LaMgAg2 [Amm2] / DFT-r2SCAN / N(EF) 0.84 per eV per atom
Y5Rh4Ga [P4/mmm] / DFT-r2SCAN / N(EF) 0.44 per eV per atom
Y5Ni2Pd [I4/mcm] / DFT-r2SCAN / N(EF) 0.90 per eV per atom
Ag2Au6Sb [Cmmm] / DFT-r2SCAN / N(EF) 0.30 per eV per atom
Ti6Ga2C [P4/mmm] / DFT-r2SCAN / N(EF) 0.70 per eV per atom
Ca3ScIn4 [P4/mmm] / DFT-r2SCAN / N(EF) 0.44 per eV per atom
Y2MgZn16 [R3m] / DFT-r2SCAN / N(EF) 0.22 per eV per atom
Zr6Os7Ga16 [Fm-3m] / DFT-r2SCAN / N(EF) 0.41 per eV per atom
Y4SbAsS2 [P2/m] / DFT-r2SCAN / N(EF) 0.34 per eV per atom
DyAuIn [P-62m] / DFT-r2SCAN / N(EF) 0.33 per eV per atom
SrPd5Sn3 [Cmcm] / DFT-r2SCAN / N(EF) 0.44 per eV per atom
Sc2Au4Zn5 [Fmmm] / DFT-r2SCAN / N(EF) 0.29 per eV per atom
La2SeS [Pmmn] / r2SCAN+rVV10 / N(EF) 0.59 per eV per atom
HfTiSb [P4/nmm] / DFT-r2SCAN / N(EF) 0.60 per eV per atom
Sr2Mg3Al [R-3m] / DFT-r2SCAN / N(EF) 0.67 per eV per atom
Y10Ga3As3 [P-62m] / DFT-r2SCAN / N(EF) 0.40 per eV per atom
ThCd2Pb [P4/mmm] / DFT-r2SCAN / N(EF) 0.47 per eV per atom
AcRuIrGe2 [I-4m2] / DFT-r2SCAN / N(EF) 0.44 per eV per atom
Rh2PtSn [P4/mmm] / DFT-r2SCAN / N(EF) 0.73 per eV per atom
La2Pd6P3 [P-62m] / DFT-r2SCAN / N(EF) 0.37 per eV per atom
CaAg3O4 [Pm-3n] / DFT-r2SCAN / N(EF) 0.35 per eV per atom
ZrRh5Al4 [P4/mmm] / DFT-r2SCAN / N(EF) 0.28 per eV per atom
Ti2IrSe6 [C2/m] / r2SCAN+rVV10 / N(EF) 0.23 per eV per atom
CaCoIn4 [Pmma] / DFT-r2SCAN / N(EF) 0.26 per eV per atom